DFT results

GGA-PBEsol predicts that Zr4NO (1 1 0) (space group #109) (8.0 Å thin film) has a work function of 3.51 eV. r²SCAN predicts that HfRu3Ga2 (space group #164) has a resistivity times mean free path along worst axis of 14.9 ×10⁻¹⁶ Ω m². r²SCAN predicts that Ba2Y2Si2O9 (space group #14) has a density of 4.70 g/cm³, an energy above competing phases of 33 meV/atom and a cohesive energy of 6.57 eV/atom. r²SCAN gives Ni7PtSi8 (space group #2) a calculated band gap of 0.00 eV. r²SCAN gives YNi4ZnAl2 (space group #166) an interband ε2 (3 eV) of 7.2 and an interband ε2 (5 eV) of 6.2. r²SCAN gives DyFe6Ga6 (space group #71) a volume of 14.2 Å³/atom. r²SCAN predicts that Mg14AgIn (space group P4/mmm) has a states at the Fermi level of 0.36 per eV per atom. r²SCAN predicts that wurtzite cadmium sulfide (uniaxial ε_[1-100] = +1.5%, ε_⊥ = 0) has a calculated smallest direct gap of 1.569 eV. In experiments on unstrained CdS (P63mc), the band gap is 2.5 eV (298 K). isotropic Eliashberg theory in r²SCAN predicts that Sc3Sb2Se (space group #71) has a superconducting temperature by isotropic Eliashberg theory in r2SCAN of 0.0 K. r²SCAN predicts that VRh3Ga2 (1 1 0) (space group #123) (8.0 Å thin film) has a surface energy of 1.83 J/m2. r²SCAN+rVV10 predicts that FeTiTe3 (space group #11) has an electrons per atom (filled shells, Fe 3d) of 6.6, a band centre from the valence band top (filled shells, Fe 3d) of -3.35 eV, an electrons per atom (filled shells, Ti 3d) of 2.8, a band centre from the valence band top (filled shells, Ti 3d) of -2.13 eV, an electrons per atom (filled shells, Te 5s) of 1.9 and a band centre from the valence band top (filled shells, Te 5s) of -11.31 eV. r²SCAN+rVV10 predicts that K2Mg2SbAs (space group P4mm) has a field gradient Vzz (Mg) of 0.42 ×10²¹ V/m², a field gradient's asymmetry (Mg) of 0.72, a quadrupole coupling size (Mg) of 2.00 MHz, a highest NQR line (Mg) of 0.555 MHz, a field gradient Vzz (Sb) of 5.51 ×10²¹ V/m² and a field gradient's asymmetry (Sb) of 0.00.